Calculated properties

Formula	Space group	Functional	Remark	DMFT gap in the paramagnetic phase [eV]	DMFT mass enhancement 1/Z	Coefficient of the T-linear electronic heat capacity per formula unit in DMFT [mJ/(mol K²)]	Largest DMFT instantaneous on-site magnetic moment (z component) [μ_B]	Largest long-lived local moment along one axis in paramagnetic DMFT [μ_B]
NdNiC	P4$_2$/mmc	PBEsol+DMFT at 600 K with a fixed double counting, paramagnetic	4f levels left out; 4f moments left out	0.0	1.18	2.7	1.07	0.06